DFT results

formula	symmetry	system	theory	D(E) averaged from about 0.2 eV below to about 0.2 eV above E_F [states/eV per atom]	spin polarization near E_F [%]	maximum spin magnetic moment on a single atom [μB]
CoPd2(001) surface	No. 71	8.1 Å thick film	BLYP	1.240	-78.87	2.011